r2SCAN predicts that La<sub>2</sub>AuZn<sub>3</sub> (Fmmm) has an absorption of a small sphere in water (400 to 700 nm) of 29 μm²/μm³ and an absorption of a small sphere in water (700 to 1350 nm) of 4.5 μm²/μm³.
r²SCAN+rVV10 gives non-crystalline As<sub>0.1</sub>Sb<sub>0.21</sub>Se<sub>0.69</sub> (remark: a learned potential made the glass) a density of 4.86 g/cm³.
r²SCAN+rVV10 gives PdHfS<sub>2</sub> (P3m1) a density of 7.63 g/cm³, an energy above competing phases of 161 meV/atom and a cohesive energy of 5.54 eV/atom.
r2SCAN predicts that Sr<sub>2</sub>Pt<sub>4</sub>ZnSb<sub>3</sub> (P-4m2) has a quadrupole coupling size (Zn) of 9.22 MHz and a highest NQR line (Zn) of 2.77 MHz.
PET-OMat-S (machine-learned potential) predicts that Zn<sub>4</sub>SSe<sub>3</sub> (P3m1) (at p = 4.5 GPa) has a volume of 21.3 Å³/atom.
PBEsol predicts that Tl<sub>3</sub>VSe<sub>4</sub> (I-43m) (ε<sub>biax</sub> = +4.5% in the (111) plane, all other strains zero) has a static dielectric constant of 28.4.
r2SCAN predicts that V5MoGe2 (P-4m2) has an elastic constant (C11) of 361 GPa, an elastic constant (C12) of 125 GPa, an elastic constant (C13) of 133 GPa, an elastic constant (C33) of 367 GPa, an elastic constant (C44) of 83.9 GPa and an elastic constant (C66) of 77.8 GPa.
r2SCAN predicts that Mg<sub>15</sub>ZnO<sub>16</sub> (P4/mmm) has an isochoric specific heat at 298 K of 0.862 J/(g K).
HSE06 with spin–orbit coupling gives electrons in Zn2MoO4(SeO3) (P21) a Seebeck coefficient at 300 K (doping 1e+18 per cm³) of -680 μV/K, a Seebeck coefficient at 300 K (doping 1e+19 per cm³) of -483 μV/K, a Seebeck coefficient at 300 K (doping 1e+20 per cm³) of -293 μV/K and a Seebeck coefficient at 300 K (doping 1e+21 per cm³) of -133 μV/K.
r²SCAN with spin–orbit coupling predicts that Zr<sub>2</sub>FeGa<sub>8</sub> (P4/mmm) has an orbital moments (spins along c, Zr) of -0.001 μB and an orbital moments (spins along a, Zr) of -0.003 μB.
r²SCAN+rVV10 predicts that Fr<sub>4</sub>HfTe<sub>4</sub> (I-42m) has a distance to the next valence band of 0.00 eV.
HSE06 predicts that Sr3SbAs (Pmmn) has a calculated least direct gap of 1.44 eV, a calculated band gap with spin-orbit coupling of 1.34 eV and a calculated least direct gap with spin-orbit coupling of 1.36 eV.